First-principles data

Formula, Symmetry, Theory, Result
Pd2Rh, No. 12, PET-MAD-S 1.6 (machine-learned potential), conventional cell volume 173.9 Å³; number of formula units Z 4; volume per atom 14.49 Å³
MgCdIn4O8, F-43m, DFT-PBEsol, conventional cell volume 748.2 Å³; number of formula units Z 4